Calculated properties

Formula & Symmetry & System & Method & Remark & Result & experiment \\
\hline
Sc2CoZn16 & R3m & - & r2SCAN & - & electronic DOS at the Fermi energy 0.33 per eV per atom & - \\
tetragonal Zn₉Pt₂Ca & I4₁/amd, tetragonal & - & r2SCAN & - & plasma frequency ωp 3.75 eV; RMS Fermi velocity 4.06 ×10⁵ m/s; electrical resistivity times electron MFP 16.3 ×10⁻¹⁶ Ω m²; smallest intraband plasma frequency 3.68 eV; highest plasma frequency ωp in any direction 3.88 eV; resistivity × MFP along the best axis 15.4 ×10⁻¹⁶ Ω m² & - \\
trigonal Zr₃SSe₅ & P31m, trigonal & two-dimensional (2D) nanosheet, 2L & PET-MAD-S 1.6+D3(BJ) (machine-learned potential) & - & cleaving energy 0.3 J/m² & - \\
orthorhombic Bi₂GeO₅ & Cmc2₁, orthorhombic & Geᵢ defect & DD-RSH-CAM & further charges may be stable & E(3+/4+) - E_VBM 2.97 eV; E_CBM - E(3+/4+) 1.92 eV; E(0/3+) - E_VBM 3.46 eV; E_CBM - E(0/3+) 1.43 eV & - \\
orthorhombic thallium(I) perchlorate & Pnma, orthorhombic & - & r2SCAN & - & convex hull distance ΔE_hull 104 meV per atom; E_coh 2.79 eV/atom; mass per unit volume 5.04 g/cc; ΔEf with SOC -0.294 eV/atom & density 4.8 g/cm³ (298 K), formation enthalpy -138 kJ/mol (orthorhombic, 298 K) \\
TiVAl2 & P4/mmm & (101) surface & r2SCAN & - & γ_surf 2.0 J/m² & - \\
tetragonal In₂AuPd₂ & P4/mbm, tetragonal & - & r2SCAN & - & electronic DOS at the Fermi energy 0.34 per eV per atom & - \\
cubic Pd₂MgY & Fm3̄m, cubic & - & r2SCAN & - & mean Bader basin volume V_Bader of Y 14.4 Å^3; mean Bader basin volume V_Bader of Mg 6.4 Å^3; mean Bader basin volume V_Bader of Pd 27.5 Å^3 & - \\
hexagonal AuSrGe & P6₃/mmc, hexagonal & - & r2SCAN & - & maximum ρλ over the transport axes 42.6 ×10⁻¹⁶ Ω m²; transport spin polarization -7 % & - \\
trigonal RhAgCs₂Cl₆ & P3̄m1, trigonal & - & PBEsol & - & calculated band-gap energy 1.4 eV & - \\
monoclinic Zn₂Pd₂Zr₂Mg & C2/m, monoclinic & - & r2SCAN & metallic, and in good metals electrons carry most of the heat & B/G 2.58; longitudinal sound velocity 4.97 km s⁻¹; shear sound velocity 2.51 km s⁻¹; Debye sound velocity vD 2.82 km s⁻¹; Debye temperature θD 324 K; κL,min 0.83 W m-1 K-1 & - \\
Na2Te2O7 & Imma & electrons & HSE06 + SOC & - & Seebeck coefficient S at T = 600 K and doping concentration 1e+18 cm⁻³ -480 μV/K; Seebeck coefficient S at T = 600 K and doping concentration 1e+19 cm⁻³ -285 μV/K; Seebeck coefficient S at T = 600 K and doping concentration 1e+20 cm⁻³ -115 μV/K & - \\
monoclinic In₂Au₈Cu & C2/m, monoclinic & - & r2SCAN & - & interband imaginary permittivity ε″ at 3 eV 8.0; interband imaginary permittivity ε″ at 5 eV 4.6 & - \\
TaMnRuGe & F-43m & - & r2SCAN & - & 4s-projected electron count per Ge site in the occupied bands 1.3; Ge 4s-band center vs. VBM (occupied states) -10.58 eV; 4p-projected electron count per Ge site in the occupied bands 2.9; Ge 4p-band center vs. VBM (occupied states) -5.00 eV & - \\
BaPt2CuGa4 & R-3m & neutral Ba vacancy, 32-atom cell & vdW-DF2 & - & density of states within about 0.4 eV of the Fermi energy 0.376 states/eV per atom & - \\
tetragonal Sn₂AgY & P4/mmm, tetragonal & (111)-oriented surface & r2SCAN & - & electron work function 4.0 eV & - \\
tetragonal Sc₂Y₂CAs₂ & I4/mmm, tetragonal & - & PBEsol & - & lowest zone-centre optic mode frequency (negative when imaginary) 103.2 1/cm; phonon-limited basal-plane resistivity at 300 K 90.41 μΩ-cm; ρc (phonon-limited, 300 K) 111.7 μΩ-cm; λep 0.712; mean free path le of conduction electrons at 300 K 1.829 nm & - \\
Fr2LiMnH6 & P-3m1 & - & r2SCAN & - & zz component of the Mn electric-field-gradient tensor in its principal axis system -13.0 ×10²¹ V/m²; electric field gradient asymmetry η at the manganese nucleus 0.00; unsigned quadrupole coupling constant (QCC) of Mn 104 MHz; frequency of the uppermost Mn NQR line 31.2 MHz; zz component of the H electric-field-gradient tensor in its principal axis system 0.73 ×10²¹ V/m²; electric field gradient asymmetry η at the hydrogen nucleus 0.05 & - \\
orthorhombic Pt₂YLa & Amm2, orthorhombic & - & PBEsol & - & density of states within about 0.2 eV of the Fermi energy 0.655 states/eV per atom; mean Fermi speed 4.855 10⁵ m/s; VRH shear modulus G 31.14 GPa; polycrystalline Young's modulus (Hill) 84.85 GPa; intraband plasma frequency ωp (isotropic average) 4.624 eV; mean ρ0 × λ over crystal directions 12.96 10⁻¹⁶ Ω m² & - \\
tetragonal Ag₆SiO₈Se & I4₁/amd, tetragonal & - & r2SCAN & - & interband imaginary permittivity ε″ at 0.5 eV 0.01; interband imaginary permittivity ε″ at 0.75 eV 0.09; interband imaginary permittivity ε″ at 1 eV 0.16; interband imaginary permittivity ε″ at 1.25 eV 0.64; interband imaginary permittivity ε″ at 1.5 eV 1.4; interband imaginary permittivity ε″ at 2 eV 0.79 & - \\
orthorhombic C₁₂H₁₆F₆O₆ & P2₁2₁2, orthorhombic & - & HSE06 & - & calculated band-gap energy 7.1 eV & - \\
trigonal barium tetragermanate & P321, trigonal & Fe_Ge defect, 1a (0, 0, 0) & HSE06 & further charges may be stable & E(0/+) - E_VBM 1.29 eV; E_CBM - E(0/+) 3.91 eV; E(-/0) - E_VBM 1.63 eV; E_CBM - E(-/0) 3.57 eV; E(2-/-) - E_VBM 5.08 eV; E_CBM - E(2-/-) 0.12 eV & - \\
monoclinic TaCoLaBaO₆ & Cm, monoclinic & - & r2SCAN+U shifted to the HSE06 gap & - & index of refraction along b at a wavelength of 589 nm 2.16; refractive index at 589 nm in a direction 58° from the a axis 2.16; refractive index at 589 nm at 22° to the c axis 2.18 & - \\
trigonal molybdenum sulfide selenide & P3̄m1, trigonal & p-type conduction & r2SCAN + SOC & The undoped crystal's own electrons and holes change the coefficient by 10 μV/K or more up to 10¹⁹ per cm³ at 900 K, and the second set's often at heavier doping and lower temperature too. Those values hang on the gap, and on giving electrons and holes the same relaxation time. r2SCAN usually makes a gap too narrow. HSE06 gives these bands a gap of 1.29 eV & Seebeck coefficient S at T = 600 K and doping concentration 1e+18 cm⁻³ 577 μV/K; Seebeck coefficient S at T = 600 K and doping concentration 1e+19 cm⁻³ 383 μV/K; Seebeck coefficient S at T = 600 K and doping concentration 1e+20 cm⁻³ 191 μV/K; Seebeck coefficient S at T = 600 K and doping concentration 1e+21 cm⁻³ 37 μV/K & - \\